Calculated properties

With PET-MAD-S 1.6 (machine-learned potential), we obtain for fluorite thorium dioxide a volume of the unit cell of 175.9 Å³ and a number of formula units Z of 4.
With GFN1-xTB (tight binding), we obtain for Ti4ZrN4 (No. 87) a volume of the unit cell (Z = 2) of 187.3 Å³.
Calculations on ZrSnGeSiO8 (No. 2) with rigid-ion Morse (force field) yield a volume of the unit cell (Z = 1) of 126.4 Å³ and a volume per atom of 10.54 Å³.
With r²SCAN, we obtain for TlSrBr3 (Pnma) a volume of the unit cell (20 atoms) of 736.4 Å³ and a volume per atom of 36.82 Å³.
Calculations on Sr4MnO5 (No. 63) with r²SCAN yield a volume of the unit cell (Z = 4) of 649.6 Å³.
Calculations on TiIr5 (No. 65) with GGA-PBEsol yield a volume of the unit cell of 169.1 Å³ and a number of formula units Z of 2.
Calculations on CsVSe3 (No. 20) with r2SCAN+rVV10 yield a volume of the unit cell (20 atoms) of 557.8 Å³.
Calculations on Ta2MoCo9 (No. 160) with GGA-PBEsol yield a volume of the unit cell (hexagonal axes) of 409.1 Å³ and a number of atoms in the cell of 36.
With PET-OMat-S (machine-learned potential), we obtain for Rb2HfBr4I2 (No. 12) a volume of the unit cell of 741.4 Å³, a number of formula units Z of 2 and a volume per atom of 41.19 Å³.
Calculations on Cs3Tb2DyTe6 (No. 12) with r2SCAN+rVV10 yield a volume of the unit cell (Z = 2) of 932.4 Å³ and a volume per atom of 38.85 Å³.
With EAM (force field), we obtain for α′-FeCo a volume of the unit cell (2 atoms) of 22.75 Å³ and a volume per atom of 11.37 Å³.
Calculations on LiSnPbCl5 (P1) with GGA-PBEsol yield a volume of the unit cell (8 atoms) of 222.9 Å³.
Calculations on Bi2MgMnO6 (P21/c) with r2SCAN+U yield a volume of the unit cell (Z = 2) of 233.4 Å³.
Calculations on Co24OsPt23 (No. 8) with r²SCAN yield a volume of the unit cell (96 atoms) of 1281 Å³.
Calculations on Ge3C (P3m1) with MACE-MPA-0 (machine-learned potential) yield a volume of the unit cell of 67.52 Å³ and a number of atoms in the cell of 4.
Calculations on Pb2Ge2Se3Te3 (No. 8) with LDA yield a volume of the unit cell (20 atoms) of 526.2 Å³.